Q: What does HSE06 give for the F(O)–V(Hf) pair in monoclinic HfO2 (space group P21/c)?
A: The metastable transition level above valence band (-2/-3) is 1.71 eV and the metastable transition level below conduction band (-2/-3) is 3.97 eV.